Calculated properties

compound & symmetry & theory & result \\
\hline
ZnTiF6 & R-3 & PET-MAD-S 1.6 (machine-learned potential) & unit cell volume (hexagonal axes, 24 atoms) 310.1 Å³ \\
LiAlAs$_{2}$O$_{7}$ & C2 & r²SCAN+rVV10 & unit-cell volume 235.2 Å³; number of atoms in the cell 22 \\
MoGeSi & Pnma & DFT-PBEsol & unit cell volume 177.0 Å³; number of atoms in the cell 12 \\
CdAsP & Pna21 & HSEsol & cell volume (12 atoms) 294.5 Å³; volume per atom 24.54 Å³ \\
HfGeO$_{4}$ & I4$_{1}$/a & HSE06+D3 & cell volume V 243.1 Å³; number of formula units Z 4 \\
TaNSe & R-3m & r²SCAN+rVV10 & unit cell volume (hexagonal axes) 297.2 Å³; number of atoms in the cell 18; volume per atom 16.51 Å³ \\
NiPtAl3 & P-3m1 & DFT (r2SCAN) & cell volume 148.0 Å³; number of atoms in the cell 10 \\
K2TiS3 & C2/c & r²SCAN+rVV10 & unit-cell volume 622.6 Å³; number of formula units Z 4 \\
Zn$_{2}$SiO$_{4}$-IV & - & r²SCANh & unit cell volume 641.2 Å³; number of atoms in the cell 56; volume per atom 11.45 Å³ \\
SiGe4C3 & P-43m & PET-OMat-S (machine-learned potential) & cell volume 115.8 Å³; number of formula units Z 1 \\
Sc2IrAl8 & P4/mmm & DFT (r2SCAN) & volume of the unit cell 187.9 Å³; number of atoms in the cell 11 \\
Mn3Pd2 & P2/m & r²SCAN+rVV10 & unit cell volume (10 atoms) 144.6 Å³ \\
Li3Ga2AlS6 & C2/m & SevenNet-0 (machine-learned potential) & volume of the conventional unit cell 398.1 Å³; number of atoms in the cell 24 \\
Hf$_{5}$TiS$_{6}$ & P$\bar{6}$2m & PET-OMAD-S (machine-learned potential) & cell volume (Z = 1) 195.7 Å³; volume per atom 16.31 Å³ \\
paraelectric LiNbO$_{3}$ & R$\bar{3}$c & DFT-PBEsol & unit cell volume (hexagonal axes) 317.3 Å³; number of atoms in the cell 30 \\
BaSrGaVO$_{6}$ & F$\bar{4}$3m & DFT-PBEsol & unit cell volume (Z = 4) 472.3 Å³ \\